When MoTeSe (P-3m1, #164) is calculated with r2SCAN+rVV10, the net magnetisation is 0.00 μB per formula unit.